compound & symmetry & functional & atomic volume [Å³/atom] \\
\hline
Pb$_{2}$Na$_{2}$Ge$_{2}$O$_{7}$ & P-3 & r2SCAN & 15.3 \\
Ga3PAsSb & Imm2 & r2SCAN+SOC & 23.8 \\